Computed values

According to PET-OMAD-S (machine-learned potential), RuSi [F-43m] has a cell volume of 145.1 Å³ and a number of atoms in the cell of 8.
At the DFT (r2SCAN) level, SeSiTi [P4/nmm] (remark: doubtful: it relaxed to a cell whose proportions differ from the given one's by over 8%) shows a unit cell volume of 104.4 Å³, a number of formula units Z of 2 and a volume per atom of 17.41 Å³.
At the hybrid DFT (HSE06) level, NiPd5 [P-62m] shows a unit-cell volume of 87.81 Å³, a number of formula units Z of 1 and a volume per atom of 14.64 Å³.
According to rev-vdW-DF2, orthorhombic perovskite sodium manganese trifluoride has a unit cell volume of 255.2 Å³ and a number of formula units Z of 4.
At the DFT (r2SCAN) level, NaAg2YCl6 [R-3] shows a cell volume V (hexagonal axes, Z = 3) of 780.6 Å³ and a volume per atom of 26.02 Å³.
According to SCAN, Bi2MgO6 [P-42_1m] has a conventional cell volume (18 atoms) of 235.1 Å³.
At the DFT (PBEsol) level, Al4La2NiSi2 [I4/mmm] shows a volume of the conventional unit cell of 346.3 Å³, a number of atoms in the cell of 18 and a volume per atom of 19.24 Å³.
At the DFT (r2SCAN) level, MgAg2Te2 [P-3m1] shows a volume of the unit cell of 126.1 Å³ and a number of formula units Z of 1.
According to BEEF-vdW, BeHgS2 [Cm] has a unit cell volume (16 atoms) of 320.1 Å³ and a volume per atom of 20.01 Å³.
At the DFT (PBE) level, AlB2-type tantalum diboride shows a unit cell volume (3 atoms) of 27.65 Å³.
At the DFT (PBEsol) level, Pb4S6SeSn3 [Cm] shows a volume of the unit cell (Z = 2) of 702.6 Å³ and a volume per atom of 25.09 Å³.
According to MACE-MPA-0 (machine-learned potential), GaMn2Mo [Fm-3m] has a unit cell volume of 210.8 Å³, a number of atoms in the cell of 16 and a volume per atom of 13.18 Å³.